Simulation summary

Al2WO6 in P-31m by r2SCAN -> volume of the conventional unit cell (Z = 1) 83.91 Å³, volume per atom 9.323 Å³
vacancy-ordered double perovskite K2PtBr6 in Fm-3m by PET-OMat-S (machine-learned potential) -> volume of the conventional unit cell (36 atoms) 1179 Å³, volume per atom 32.74 Å³
Hg₂SnTl₂Te₄ in No. 12 by HISS+SOC -> volume of the conventional unit cell 599.3 Å³, number of formula units Z 2
LuSi₂NbO₈ in No. 119 by PBEsol -> volume of the conventional unit cell (Z = 2) 257.5 Å³, volume per atom 10.73 Å³